Calculated properties

Within r2SCAN+U+rVV10, Br2Fe2O5Sr3 (I4/mmm) is found to have a m_e* of 30.00 m_0.
Br8Ge3Mg (R-3m) was studied in r2SCAN+rVV10, where its m_e* equals 0.47 m_0.
Within HISS, CuInSe3Zn (Cm) is found to have a m_e* of 0.13 m_0.
Within MS2, TlMgSbBr6 (P-31c) (remark: doubtful) is found to have a m_e* of 0.76 m_0.
Ag2Cs2SSe (P21/m) was studied in r2SCAN+rVV10, where its m_e* equals 0.73 m_0.
Within r2SCAN+rVV10, C6H12O14P2Zn (P-1) is found to have a m_e* of 4.10 m_0.
LaNa9S12Si4 (C2) was studied in r2SCAN, where its m_e* equals 4.20 m_0.
C28H16N4O2S2 (P-1) was studied in r2SCAN+rVV10, where its m_e* equals 1.30 m_0.
Within GAM, Li2AlGaTe4 (Pc) is found to have a m_e* of 0.30 m_0.
Within r2SCAN, O4PdSr2 (Cmmm) is found to have a m_e* of 1.86 m_0.
Br7KSr3 (Cmcm) was studied in r2SCAN+rVV10, where its m_e* equals 0.41 m_0.
Rb2WI2Cl4 (I4/mmm) was studied in r2SCAN+U+rVV10, where its m_e* equals 2.80 m_0.
Within r2SCAN+U, CoO12V5 (P1) is found to have a m_e* of 6.00 m_0.
Within r2SCAN+U, InNiO6Sr3 (C2/c) is found to have a m_e* of 4.20 m_0.
Al2BGa3N6 (P3m1) was studied in r2SCAN, where its m_e* equals 0.29 m_0.
Ba3Hf2O9Pb (P-3m1) was studied in r2SCAN, where its m_e* equals 1.00 m_0.